crystal & symmetry & method & remark & result \\
\hline
B2 PtMn & Pm-3m & PET-OMat-S (machine-learned potential) & not the ground state & volume of the conventional unit cell 30.44 Å³; number of atoms in the cell 2 \\
Gd6NiSb2 & P-62m & GGA-PBE & - & volume of the conventional unit cell (9 atoms) 250.4 Å³ \\
Ba$_6$BiSb$_2$As & P2$_1$/c & r2SCAN+rVV10 & - & volume of the conventional unit cell 921.6 Å³; number of atoms in the cell 20 \\
Pb2SeTe & Imma & LDA & - & volume of the conventional unit cell 974.6 Å³; number of formula units Z 8; volume per atom 30.45 Å³ \\
bcc antimony & - & rVV10 & - & volume of the conventional unit cell (2 atoms) 56.88 Å³; volume per atom 28.44 Å³ \\
FeCo$_3$ & P4/mmm & GGA-PBEsol & - & volume of the conventional unit cell (4 atoms) 42.48 Å³; volume per atom 10.62 Å³ \\
Au$_2$Bi & P6$_3$/mmc & PBE+D3 & - & volume of the conventional unit cell (6 atoms) 130.9 Å³; volume per atom 21.81 Å³ \\
Fe2PdO5 & C2/c & r2SCAN+U & - & volume of the conventional unit cell (Z = 4) 339.2 Å³ \\
Li$_2$TlSbBr$_6$ & R-3 & r²SCAN & - & volume of the conventional unit cell (hexagonal axes) 991.7 Å³; number of formula units Z 3 \\
Pd5Si2 & C2/c & optPBE-vdW & - & volume of the conventional unit cell 426.3 Å³; number of formula units Z 4 \\
BaAl$_2$ & Fd-3m & r²SCAN & - & volume of the conventional unit cell (Z = 8) 615.1 Å³ \\
LiSbSe2 & Fddd & GGA-PBE & - & volume of the conventional unit cell 749.6 Å³; number of formula units Z 8 \\
Ag$_2$Al$_2$TeSe$_3$ & C2 & HSEsol & - & volume of the conventional unit cell 405.6 Å³; number of formula units Z 2 \\
Co$_2$AgCu$_2$In & P-6m2 & r²SCAN & - & volume of the conventional unit cell 84.34 Å³; number of atoms in the cell 6 \\
Cd4Hg2S3Se3 & Cm & HISS & - & volume of the conventional unit cell 644.1 Å³; number of formula units Z 2 \\
1T-TiTe2 & P-3m1 & r2SCAN-L & - & volume of the conventional unit cell 86.85 Å³; number of atoms in the cell 3 \\
NaNi$_2$MnO$_6$ & C2 & r²SCAN & - & volume of the conventional unit cell (20 atoms) 232.2 Å³ \\
CsBaTa2O6F & P4/mmm & HSE & - & volume of the conventional unit cell (11 atoms) 180.0 Å³; volume per atom 16.36 Å³ \\
Zn$_2$SSe & P-4m2 & GGA-PBEsol & - & volume of the conventional unit cell 82.78 Å³; number of formula units Z 1 \\
B20 CoSi & P213 & PW91 & - & volume of the conventional unit cell 87.84 Å³; number of formula units Z 4; volume per atom 10.98 Å³ \\
Zr$_5$S$_4$ & I4/m & r²SCAN & - & volume of the conventional unit cell (Z = 2) 370.2 Å³; volume per atom 20.56 Å³ \\
TiMo2 & I4/mmm & GGA-PBEsol & - & volume of the conventional unit cell 91.96 Å³; number of formula units Z 2; volume per atom 15.33 Å³ \\
Gd$_2$Mg$_3$Au$_5$ & R-3m & r2SCAN+rVV10 & - & volume of the conventional unit cell (hexagonal axes) 605.1 Å³; number of formula units Z 3; volume per atom 20.17 Å³ \\
CaYMn$_2$O$_6$ & P2$_1$/m & r²SCAN & - & volume of the conventional unit cell 214.4 Å³; number of formula units Z 2 \\
HfTi2N4 & Cmcm & r2SCANh & - & volume of the conventional unit cell (28 atoms) 286.2 Å³ \\
Sc3Zr4Ti & Pmm2 & r²SCAN & - & volume of the conventional unit cell 182.2 Å³; number of atoms in the cell 8; volume per atom 22.78 Å³ \\
K2NaTiOF5 & I4mm & r2SCAN+D3(BJ) & - & volume of the conventional unit cell (20 atoms) 281.4 Å³ \\
NaLi3SiO4 & P1 & LDA & - & volume of the conventional unit cell 432.0 Å³; number of formula units Z 5; volume per atom 9.600 Å³ \\
Bi6Cu3S10I & Pnma & r2SCAN+rVV10 & - & volume of the conventional unit cell (80 atoms) 1892 Å³ \\
MgZn$_7$Pd$_4$O$_{12}$ & P-4m2 & r²SCAN & - & volume of the conventional unit cell 289.7 Å³; number of formula units Z 1; volume per atom 12.07 Å³ \\
ScTlGeBr6 & P312 & GGA-PBEsol & - & volume of the conventional unit cell 298.3 Å³; number of formula units Z 1; volume per atom 33.14 Å³ \\
YVO$_3$ & Pm-3m & PBE+U & not the ground state; doubtful & volume of the conventional unit cell 57.92 Å³; number of formula units Z 1 \\